hexagonal BaTiO3 (space group P63/mmc), As substituting for O (site 1 of 2), 1 in 18 / GGA-PBEsol (remark: doubtful) / total spin magnetic moment of the cell: 0.271 μB / maximum spin magnetic moment on a single atom: 0.111 μB
antiferrodistortive TiSrO3, Bi-for-Ti substitution (Bi(Ti)), 1/8 substitution / r²SCAN (remark: doubtful) / total spin magnetic moment of the cell: 0.111 μB / maximum spin magnetic moment on a single atom: 0.019 μB